Computed values

compound & symmetry & theory & result \\
\hline
SnBiNa2Br8 & P2/m, monoclinic & r2SCAN+rVV10 & unit cell volume (12 atoms) 380.3 Å³ \\
CdBa2SeO6 & Fm-3m, cubic & r2SCAN & unit-cell volume (40 atoms) 548.3 Å³ \\
K2PuO4 & I4/mmm & r2SCAN+U & volume of the unit cell 243.5 Å³; number of atoms in the cell 14 \\
Mg3STe2 & P3m1, trigonal & PBEsol & unit-cell volume 176.6 Å³; number of formula units Z 1; volume per atom 29.44 Å³ \\
MnSrK2Br6 & P21/c, monoclinic & r2SCAN+U+rVV10 & cell volume V (20 atoms) 639.0 Å³ \\
Zn2Cu4Y & I4/mmm, tetragonal & LDA & conventional cell volume (14 atoms) 188.4 Å³ \\
Pt2PbO3 & Cmmm, orthorhombic & PBEsol & unit cell volume 181.2 Å³; number of formula units Z 2; volume per atom 15.10 Å³ \\
ordered Hf0.5Zr0.5O2 & P21, monoclinic & CHGNet 0.3.0+D3(BJ) (machine-learned potential) & unit cell volume 140.9 Å³; number of atoms in the cell 12 \\
YCdRbCl6 & P312, trigonal & HSE06 & unit cell volume 302.1 Å³; number of formula units Z 1 \\
BaCu3PSe5 & P-1 & r2SCAN & conventional cell volume 947.6 Å³; number of atoms in the cell 40 \\
Pt3RhSr2Si4 & P-4m2, tetragonal & r2SCAN & unit-cell volume (Z = 1) 180.1 Å³ \\
EuLiP & Pnma, orthorhombic & PBE+U & conventional cell volume (12 atoms) 253.6 Å³ \\
monoclinic LiVO3 & C2/c & r2SCAN & volume of the unit cell 464.8 Å³; number of formula units Z 8 \\
LiSbS2 & Pmmm & PET-OMat-S (machine-learned potential) & unit cell volume 91.88 Å³; number of formula units Z 1 \\
Rh4MgCa3N4 & I-42m, tetragonal & MS-B86bl & volume of the unit cell 376.8 Å³; number of formula units Z 2 \\
CdF2 (cadmium fluoride) & P42/mnm, tetragonal & r2SCAN0 & cell volume (Z = 2) 90.24 Å³ \\